First-principles data

Zn<sub>2</sub>InCr<sub>3</sub>S<sub>8</sub> in R-3m, #166, at 300 K / r2SCAN meta-GGA / frequency at 50% cumulative lattice thermal conductivity for 100 nm grains: 71 cm^-1 / frequency at 90% cumulative lattice thermal conductivity for 100 nm grains: 205 cm^-1
Y(OH)<sub>2</sub>Cl in P2<sub>1</sub>/m, #11 / r²SCAN+rVV10 / bulk modulus K: 58 GPa
Li<sub>3</sub>CeU<sub>2</sub>S<sub>6</sub> in C2/m, #12 / r2SCAN meta-GGA / S 3p orbital occupancy per atom: 4.7 / normalized first moment of the occupied S 3p projected density of states about E<sub>F</sub>: -3.93 eV
ZrCoAs in Pnma / r2SCAN meta-GGA / logarithmic derivative of the magnetic moment with respect to volume: 16.0 / K: 165 GPa
Pb<sub>2</sub>ZnNiO<sub>6</sub> in R3, #146 / r²SCAN+U / theoretical density: 8.68 g/cm³ / decomposition energy ΔE<sub>d</sub> (compound minus competing phases): 42 meV per atom
Sr<sub>4</sub>Hf<sub>3</sub>SnO<sub>12</sub> in P-1, #2, neutral hafnium vacancy defect (VHf), Hf-rich / r2SCAN meta-GGA / E<sub>form</sub>: 16.6 eV
Sr<sub>2</sub>AgAu<sub>4</sub>Zn<sub>3</sub> in P-4m2, #115 / r2SCAN meta-GGA / interband contribution to ε<sub>2</sub> at 0.5 eV: 70 / interband contribution to ε<sub>2</sub> at 0.75 eV: 36 / interband contribution to ε<sub>2</sub> at 1 eV: 35 / interband contribution to ε<sub>2</sub> at 1.25 eV: 29 / interband contribution to ε<sub>2</sub> at 1.5 eV: 23 / interband contribution to ε<sub>2</sub> at 2 eV: 14
Sr2WO5 in Pnma, holes / r²SCAN + SOC / max. power factor/τ (T = 300 K): 10 ×10¹⁰ W/(m K² s) / max. power factor/τ (T = 600 K): 13 ×10¹⁰ W/(m K² s) / max. power factor/τ (T = 900 K): 13 ×10¹⁰ W/(m K² s)
Ho2CF2 in P-3m1 / r2SCAN meta-GGA / static relative permittivity: 26
C<sub>4</sub>H<sub>20</sub>MnN<sub>4</sub>O<sub>18</sub>V<sub>6</sub> in P-1, #2 / r²SCAN+U+rVV10 / average electron effective mass: 3.00 m₀
BaGaN in C2/m / r2SCAN meta-GGA / Ba 5d contribution to N(E<sub>F</sub>) in states per eV per Ba atom: 0.22 / Ga 4s contribution to N(E<sub>F</sub>) in states per eV per Ga atom: 0.010 / Ga 4p contribution to N(E<sub>F</sub>) in states per eV per Ga atom: 0.26 / N 2p contribution to N(E<sub>F</sub>) in states per eV per N atom: 0.21
SrAl<sub>2</sub>Se<sub>2</sub>S<sub>2</sub> in Cccm, #66 / HSE06 hybrid DFT / calculated band gap: 4.4 eV